DFT results

YIrH6 (space group R-3m), gap: G0W0, wavelength: 193, period: 100, width: 30, height: 150 / Meep, on r²SCAN with the gap of G0W0 from r²SCAN / wire-grid extinction ratio at 193 nm: 33.3 dB / wire-grid transmittance at 193 nm: 25 %
Gd2SiI2 (space group P-3m1), gap: HSE06, wavelength: 193, period: 100, width: 30, height: 150 / an index that was given by hand (remark: with an index that was given by hand) / wire-grid extinction ratio at 193 nm: 28.3 dB / wire-grid transmittance at 193 nm: 33 % / film's refractive index n at 193 nm: 2.89 / film's extinction coefficient k at 193 nm: 2.67
Y2Ag7O2Br7Cl2 (space group I4/mmm) / Meep, on r²SCAN with the gap of HSE06 / wire-grid extinction ratio at 193 nm: 34.9 dB / wire-grid transmittance at 193 nm: 29 %
ordered CsGa0.5Al0.5Se2 (space group C2) / Meep, on r²SCAN with the gap of HSE06 / wire-grid extinction ratio at 193 nm: 33.3 dB / wire-grid transmittance at 193 nm: 24 %